Computed values

Fm-3m HoS(100) on Pm-3m TaIr3(100); r2SCAN+rVV10; W_sep: 3.50 J m⁻²; shortest nearest-neighbor distance across the interface: 2.63 Å; work function difference (HoS minus TaIr3): -2.69 eV